Within HSE03, YScGa2N4 (P4mm) is found to have a computed lowest direct band-gap energy E_dir of 1.356 eV.